{"formula": "orthorhombic Ag1 Cl3 Zn1", "sg": "No. 36", "xc": "rVV10", "conventional cell volume [Å³]": 488.4, "number of formula units Z": 4}
{"formula": "zinc-blende indium monophosphide", "xc": "PET-OMAD-S (machine-learned potential)", "cell volume V [Å³]": 203.3, "number of formula units Z": 4}
{"formula": "orthorhombic Ag2 Cs1 I3", "sg": "No. 71", "xc": "r2SCAN", "unit-cell volume (Z = 2) [Å³]": 468.1, "volume per atom [Å³]": 39.01}
{"formula": "tetragonal As2 In5 Sb3", "sg": "No. 119", "xc": "PET-OMAD-S (machine-learned potential)", "unit cell volume [Å³]": 639.2, "number of formula units Z": 2}
{"formula": "ZnC2PH6Cl", "sg": "Cmc21", "xc": "r2SCAN+rVV10", "cell volume [Å³]": 549.6, "number of atoms in the cell": 44, "volume per atom [Å³]": 12.49}
{"formula": "orthorhombic Al1 Mn1 O5 Si1", "sg": "No. 58", "xc": "r2SCAN+U", "cell volume V (Z = 4) [Å³]": 368.0}
{"formula": "V4AuAlC2", "sg": "P-6m2", "xc": "r2SCAN", "conventional cell volume (8 atoms) [Å³]": 96.90}
{"formula": "K2PdC2", "sg": "P-3m1", "xc": "PBE", "cell volume [Å³]": 122.1, "number of formula units Z": 1, "volume per atom [Å³]": 24.43}
{"formula": "orthorhombic ordered CaCd0.5Zn0.5Se2", "sg": "No. 38", "xc": "r2SCAN", "unit cell volume (16 atoms) [Å³]": 484.7, "volume per atom [Å³]": 30.29}
{"formula": "K3Mg2Cr2F12", "sg": "C2/c", "xc": "r2SCAN+U", "cell volume [Å³]": 1020, "number of formula units Z": 4}
{"formula": "monoclinic Ga2 In1 Sb3", "sg": "No. 9", "xc": "r2SCAN+rVV10", "unit cell volume [Å³]": 728.9, "number of atoms in the cell": 24}
{"formula": "orthorhombic As2 O5 Si1", "sg": "No. 36", "xc": "r2SCAN", "unit cell volume [Å³]": 511.4, "number of formula units Z": 4}
{"formula": "orthorhombic Nb1 Si1", "sg": "No. 65", "xc": "PBE", "conventional cell volume (4 atoms) [Å³]": 63.39, "volume per atom [Å³]": 15.85}
{"formula": "orthorhombic C2 Nb1 W1", "sg": "No. 25", "xc": "r2SCAN", "unit cell volume [Å³]": 43.90, "number of formula units Z": 1}
{"formula": "AuNi5", "sg": "Cmmm", "xc": "r2SCAN", "remark": "doubtful", "conventional cell volume (Z = 2) [Å³]": 141.0}
{"formula": "Li3PSe4", "sg": "Pmn21", "xc": "PBEsol", "cell volume V [Å³]": 361.6, "number of formula units Z": 2}